Calculated properties

BaYPd<sub>2</sub>P<sub>2</sub> (space group P-3m1, no. 164) by DFT-r2SCAN -> V/N 21 Å^3/atom
IrCoPbO<sub>6</sub> (space group P-31c, no. 163) by DFT-r2SCAN -> density 8.508 g/cm³, mean nearest-neighbour (NN) spacing 1.931 Å, cell parameter a 5.083 Å, c 9.671 Å
Ba2La2Se5 (space group Cmce) by r2SCAN+rVV10 -> highest phonon frequency ω<sub>max</sub> 212 cm^-1, ω<sub>LO</sub>,max at Γ 212 cm^-1, phonon band center 111 cm^-1, Debye temp. (from avg. phonon frequency) 213 K, widest phononic band gap 0 cm^-1, zero-point vibrational energy (ZPVE) 20.7 meV per atom
CaBi<sub>2</sub>O(PO<sub>4</sub>)<sub>2</sub> (space group Pnma, no. 62) by DFT-r2SCAN -> V/N 14 Å^3/atom
NbSn<sub>2</sub> (space group P6<sub>2</sub>22, no. 180) by DFT-r2SCAN -> average volume of niobium atoms by Bader partitioning 17.5 Å^3, average volume of tin atoms by Bader partitioning 22.3 Å^3
tetragonal BaC<sub>2</sub> (space group I4/mmm, no. 139) by DFT-r2SCAN (remark: elastically unstable) -> elastic constant C<sub>11</sub> 71.6 GPa, elastic constant C<sub>12</sub> 31.3 GPa, elastic constant C<sub>13</sub> 14.8 GPa, elastic constant C<sub>33</sub> 141 GPa, elastic constant C<sub>44</sub> -4.1 GPa, elastic constant C<sub>66</sub> 33.1 GPa
Ti<sub>7</sub>CoCu<sub>8</sub> (space group Pmm2, no. 25), +3% axial strain along [001] at fixed cross-section by DFT-PBEsol -> mean density of states in a window of roughly ±0.4 eV centred on E<sub>F</sub> 0.678 states/eV per atom, E<sub>strained</sub> − E<sub>unstrained</sub> 6.363 meV per atom, uniaxial stress (+ tensile, − compressive) 5.213 GPa
Ag<sub>2</sub>InGaTe<sub>2</sub>Se<sub>2</sub>(001) surface (space group P1, no. 1) by DFT-r2SCAN -> E<sub>surf</sub> 0.3 J m⁻²
CaHfPt (space group P4/nmm, no. 129) by DFT-r2SCAN -> electric field gradient V<sub>zz</sub> at Ca -1.60 ×10²¹ V/m², Ca-site field-gradient asymmetry parameter 0.00, magnitude of e²qQ/h at the Ca site 1.58 MHz, highest NQR transition frequency for Ca 0.338 MHz, Hf-site field-gradient asymmetry parameter 0.00
Zn<sub>6</sub>S<sub>2</sub>SeTe<sub>3</sub> (space group P3m1, no. 156) by DFT-r2SCAN -> lowest zone-centre optic mode frequency (negative when imaginary) 29.80 cm^-1, lattice thermal conductivity at 300 K, averaged over x, y and z 7.307 W m-1 K-1, in-plane (⊥ c) lattice thermal conductivity at 300 K 8.116 W m-1 K-1, lattice thermal conductivity (κ<sub>xx</sub> + κ<sub>yy</sub> + κ<sub>zz</sub>)/3 at 300 K with one isotope per element 7.543 W m-1 K-1
Rb<sub>3</sub>Pr<sub>3</sub>P<sub>4</sub>S<sub>16</sub> (space group P-1, no. 2), fluorine incorporated on the sulfur sublattice (F<sub>S</sub>), Wyckoff site 2i, x = 0.27, y = 0.08, z = 0.7 by r2SCAN+rVV10 with HSE06 band edges -> zero-phonon transition energy for electron capture by the q = 0 defect 1.89 eV, Franck–Condon shift for electron capture at charge 0 1.08 eV, ⟨ħω⟩ (e⁻ capture, initial q = 0) 35 meV, classical electron capture barrier for charge state 0 0.15 eV, E<sub>em</sub> (radiative e⁻ capture, initial charge 0) 0.81 eV, full width at half maximum of the emission band at 300 K for electron capture at charge 0 0.60 eV
La<sub>4</sub>Cu<sub>6</sub>MgS<sub>10</sub> (space group P-1, no. 2) by DFT-r2SCAN -> V/N 19 Å^3/atom